formula	symmetry	system	theory	volume [Å³/atom]
triclinic LiCuSiS3	P1, #1	1 + 1 superlattice	SevenNet-0 (machine-learned potential)	18.5
monoclinic LaLuTa2O8	C2, #5	-	GGA-PBEsol	12.6